Task: estimate the DFT-r2SCAN result for YSc(AsO4)2 in I-4m2.
Answer: Frohlich constant for electrons 2.17, electron-polaron binding energy Eb 150 meV, electron polaron effective mass 0.89 m₀, dimensionless Fröhlich hole–phonon coupling constant 5.52 and averaged LO-phonon energy ELO 67 meV

Q: What does OFR2 give for a Sb_Bi center (5-fold site) in triclinic BaRhPdBi2 in P-1 (1 of 12 replaced)?
A: The density of states within about 0.4 eV of the Fermi energy is 0.607 states/eV per atom.

Q: What does r2SCAN+rVV10 give for tetragonal CaSnSe2 in P4/nmm?
A: The electric field gradient Vzz at Ca is -0.08 ×10²¹ V/m², the η of the EFG at Ca is 0.00, the Ca NQCC (absolute value) is 0.079 MHz, the highest NQR transition frequency for Ca is 0.017 MHz, the electric field gradient Vzz at Sn is 6.69 ×10²¹ V/m² and the η of the EFG at Sn is 0.00.

Q: What does r2SCAN+rVV10 with HSE06 band edges give for Ag(111) on Sn-terminated SrSnO3(010)?
A: The electron barrier height is 1.06 eV.

Task: estimate the r2SCAN with spin–orbit coupling result for electron carriers in trigonal Na2BaMg(PO4)2 in P-3.
Answer: Seebeck coefficient S at T = 900 K and doping concentration 1e+18 cm⁻³ -538 μV K⁻¹, Seebeck coefficient S at T = 900 K and doping concentration 1e+19 cm⁻³ -342 μV K⁻¹ and Seebeck coefficient S at T = 900 K and doping concentration 1e+20 cm⁻³ -159 μV K⁻¹

Q: What does DFT-r2SCAN give for orthorhombic CsNpSF2 in Cmcm?
A: The magnetic moment per atom is 0.8 μB per atom.

Q: What does r2SCAN+U shifted to the HSE06 gap give for triclinic MgMn2(PO4)2F2 in P1?
A: The long-wavelength refractive index is 1.75, the electronic dielectric constant is 3.08, the refractive index at 589 nm is 1.80, the static electronic birefringence is 0.162, the double refraction for 589 nm light is 0.184 and the Abbe no. is 18.

Q: What does r2SCAN+rVV10 give for monoclinic Zr2TeS3 in C2/m (at T = 300 K)?
A: The lattice thermal conductivity along the a axis within a single 100 nm grain is 1.2 W/m·K, the intragrain lattice thermal conductivity along b for a grain size of 100 nm is 5.7 W/m·K and the intragrain lattice thermal conductivity along c for a grain size of 100 nm is 3.2 W/m·K.

Task: estimate the DFT-r2SCAN result for triclinic Cd2SiGeP2As2 in P1.
Answer: mixing enthalpy with respect to Cc CdSiPAs and Cc CdGePAs -0.237 meV atom⁻¹

Task: estimate the DFT-HSE06 result for monoclinic Pb(SO4)F2 in P2_1/c.
Answer: calculated bandgap energy 2.9 eV

Q: What does DFT-r2SCAN give for Sn4(C2O4)(PO4)2 in P21/c?
A: The electron effective mass is 13.00 m₀.

Q: What does DFT-r2SCAN give for monoclinic LiCaPuO5 in C2/c?
A: The splitting between the top valence band and the next same-spin band is 0.20 eV.

Q: What does CHGNet 0.3.0 (machine-learned potential) give for rhombohedral CoIn2TiO6 in R3?
A: The elastic stiffness coefficient c44 is 36.04 GPa, the νH is 0.326, the isotropic aggregate VP is 4.872 km s⁻¹, the shear sound speed (polycrystalline) is 2.478 km s⁻¹ and the Debye temperature from elastic constants is 362.2 K.

Task: estimate the r2SCAN+U+rVV10 result for rhombohedral KTl2VCl6 in R-3.
Answer: electric field gradient Vzz at V 7.41 ×10²¹ V/m², η of the EFG at V 0.00, V NQCC (absolute value) 9.31 MHz, highest NQR transition frequency for V 2.00 MHz, electric field gradient Vzz at Cl 7.66 ×10²¹ V/m² and η of the EFG at Cl 0.50

Q: What does DFT-r2SCAN give for triclinic Ag2Al3 in P-1?
A: The interband contribution to ε2 at 0.5 eV is 152, the interband contribution to ε2 at 0.75 eV is 78, the interband contribution to ε2 at 1 eV is 56, the interband contribution to ε2 at 1.25 eV is 37, the interband contribution to ε2 at 1.5 eV is 27 and the interband contribution to ε2 at 2 eV is 18.

Q: What does r2SCAN+U give for monoclinic TiTaO3 in P2_1?
A: The largest local moment is 0.65 Bohr magnetons, the saturation magnetisation μ_0M_s is 0.02 T and the absolute spin polarisation at the Fermi level is 4 %.